* beta-LaYbS3: r²SCAN C11 148 GPa, C12 42.6 GPa, C13 42.1 GPa, C22 92.8 GPa, C23 66.0 GPa, C33 122 GPa
* delafossite copper scandium oxide [No. 166]: r²SCAN Δa/a0 in percent at a ΔV/V0 of 1% 0.44, linear strain along c (%) per 1% increase in volume 0.13
* C15H13ClN2O2S [No. 2], F-for-O substitution, site multiplicity 2, Wyckoff letter i, coordinates 0.43, 0.43, 0.11: r2SCAN+rVV10 with HSE06 band edges no-phonon line energy for electron trapping by the defect in charge state +1 2.11 eV, Franck–Condon relaxation energy on electron trapping by the +1 charge state 0.29 eV, average phonon energy for electron capture in charge state +1 149 meV, PL peak position for radiative electron capture by the +1 charge state 1.82 eV, spectral width of the emission at T = 300 K (e⁻ capture, initial q = +1) 0.49 eV
* La5FeRe3O16 [P-1]: r2SCAN+U shifted to the HSE06 gap computed onset energy in excess of the band gap Eg 0.14 eV, optical absorption edge at 10 μm⁻¹ (direct transitions only) 2.04 eV, absorption coefficient at 589 nm from direct transitions 15 per μm, limiting efficiency of a 0.5-micrometre-thick solar cell based on the direct absorption spectrum 27.3 %
* (BCl3)(BI2Cl) [No. 6]: r2SCAN+rVV10 electron density-of-states effective mass 3.2 m_e, effective conduction band density of states (300 K) 1.4e+20 cm^-3, energy difference between the first and second conduction bands 0.48 eV, hole effective mass mp* 2.7 m_e, DOS effective mass m*_DOS (holes) 7.9 m_e, effective density of states in the valence band at 300 K 5.5e+20 cm^-3
* Y5Co2Sn [No. 140]: r²SCAN magnetic moment 0.00 μB/atom
* LaAs2 (lanthanum diarsenide) [No. 14]: r2SCAN+rVV10 average net Bader charge per La atom 1.62 e, average net Bader charge per As atom -0.81 e
* VPt1.5Al1.5 [No. 139], random-alloy phase: r²SCAN average V–Al nearest-neighbor distance 2.77 Å, average V–Pt nearest-neighbor distance 2.75 Å, mean separation between nearest-neighbor aluminum atoms 2.82 Å, average Al–Pt nearest-neighbor distance 2.68 Å, mean separation between nearest-neighbor platinum atoms 2.86 Å